DFT results

compound & space group & functional & remark & result \\
\hline
CrLi2S4Zr & P2/m & r2SCAN meta-GGA & - & energy above hull (E_hull) 39 meV per atom; cohesive energy Ec 4.52 eV/atom; density of states at the Fermi level 0.37 per eV per atom; band value of the electronic specific heat coefficient 7.04 mJ/(mol K²); theoretical density 3.43 g/cm³ \\
amorphous (La2O3)0.418(SiO2)0.582 & - & r2SCAN+rVV10 & a learned potential made the glass & phonon entropy Sph (T = 300 K) 2.55 k_B per atom; ZPVE 73.5 meV per atom \\
Cu3Sn & P63/mmc & r2SCAN meta-GGA & - & phonon entropy at 50 K 18.4 J/(mol K); phonon entropy at 100 K 57.6 J/(mol K); phonon entropy at 200 K 116.0 J/(mol K); phonon entropy at 298 K 153.6 J/(mol K); phonon entropy at 600 K 222.0 J/(mol K); phonon entropy at 1000 K 272.4 J/(mol K) \\
L10 FeNi & P4/mmm & r2SCAN, quasi-harmonic to first order, at constant pressure, with the electrons' part, if any & - & r2SCAN-calculated heat capacity Cp at 300 K 47.8 J/(mol K) \\
NiCu & I41/amd & PBEsol+DMFT & - & γ 8.006 mJ/(mol K²) \\
Ag4Al3Ca2Mg & P-4m2 & r2SCAN meta-GGA & - & energy above hull (E_hull) 63 meV per atom; cohesive energy Ec 3.05 eV/atom; density of states at the Fermi level 0.47 per eV per atom; band value of the electronic specific heat coefficient 11.1 mJ/(mol K²); theoretical density 4.80 g/cm³ \\
Ga8Mg & I4/mmm & r2SCAN meta-GGA & - & energy above hull (E_hull) 119 meV per atom; cohesive energy Ec 2.65 eV/atom; density of states at the Fermi level 0.35 per eV per atom; band value of the electronic specific heat coefficient 7.47 mJ/(mol K²); theoretical density 6.00 g/cm³ \\
Cu9Al4 with silver occupying 7 out of 36 copper sites & - & r2SCAN meta-GGA & - & relative volume of formation -3.15 %; ΔHf -0.174 eV/atom; energy relative to the lowest-energy decomposition products 0.027 eV/atom \\
Ag2LiNpSe4 & P2/m & r2SCAN meta-GGA & - & energy above hull (E_hull) 89 meV per atom; cohesive energy Ec 3.59 eV/atom; density of states at the Fermi level 0.36 per eV per atom; band value of the electronic specific heat coefficient 6.72 mJ/(mol K²); theoretical density 7.15 g/cm³; formation enthalpy with spin-orbit coupling -0.863 eV/atom \\
LaYCo2Ge4 & Amm2 & r2SCAN meta-GGA & - & energy above hull (E_hull) 12 meV per atom; cohesive energy Ec 4.76 eV/atom; density of states at the Fermi level 0.42 per eV per atom; band value of the electronic specific heat coefficient 7.92 mJ/(mol K²); theoretical density 7.16 g/cm³ \\
AlAuCu2 & I-4m2 & r2SCAN meta-GGA & - & energy above hull (E_hull) 7 meV per atom; cohesive energy Ec 3.94 eV/atom; density of states at the Fermi level 0.31 per eV per atom; band value of the electronic specific heat coefficient 2.92 mJ/(mol K²); theoretical density 10.7 g/cm³; formation enthalpy with spin-orbit coupling -0.255 eV/atom \\
AlNiY4 & P2_1/m & r2SCAN meta-GGA & - & energy above hull (E_hull) 80 meV per atom; cohesive energy Ec 4.36 eV/atom; density of states at the Fermi level 0.80 per eV per atom; band value of the electronic specific heat coefficient 11.34 mJ/(mol K²); theoretical density 4.78 g/cm³ \\
AlB6Nb2 & P6/mmm & r2SCAN meta-GGA & - & energy above hull (E_hull) 64 meV per atom; cohesive energy Ec 6.45 eV/atom; density of states at the Fermi level 0.23 per eV per atom; band value of the electronic specific heat coefficient 4.95 mJ/(mol K²); theoretical density 5.73 g/cm³ \\
Ca2HfSb4Ti & P2/m & PBEsol+DMFT & - & γ 5.544 mJ/(mol K²) \\
Y3Pd5Si & Imma & r2SCAN meta-GGA & - & energy above hull (E_hull) 0.0 meV per atom; cohesive energy Ec 5.15 eV/atom; density of states at the Fermi level 0.43 per eV per atom; band value of the electronic specific heat coefficient 9.09 mJ/(mol K²); theoretical density 8.03 g/cm³ \\
Al3MnSc4 & Pmmm & r2SCAN meta-GGA & - & energy above hull (E_hull) 33 meV per atom; cohesive energy Ec 4.15 eV/atom; density of states at the Fermi level 0.58 per eV per atom; band value of the electronic specific heat coefficient 11.04 mJ/(mol K²); theoretical density 3.39 g/cm³ \\